When Li2MgSiSe4 in No. 82 is calculated with HSE06, the unit-cell volume is 382.6 Å³ and the number of atoms in the cell is 16.

When hcp Co in P63/mmc is calculated with rev-vdW-DF2, the unit-cell volume (2 atoms) is 21.24 Å³ and the volume per atom is 10.62 Å³.